| formula | space group | functional | remark | total spin moment [μB/formula unit] |
|---|---|---|---|---|
| Co2CuAl | #225 | HSEsol | another spin order may be lower | 3.47 |
| FeScAlVN4 | #99 | DFT-r2SCAN | - | 0.00 |
| Nb2Re | I4/mmm | DFT-r2SCAN | - | 0.00 |
| WC-type ZrS | - | DFT-PBE | - | 0.00 |
| Mn7Co | #166 | DFT-HSE06 | another spin order may be lower | 30.83 |
| CrNiSi | #62 | DFT-r2SCAN | - | 0.00 |
| beta-Mn2V2O7 | C2/m | PBEsol+U | - | 10.00 |
| Ta6CoSn2 | #189 | DFT-r2SCAN | - | 0.00 |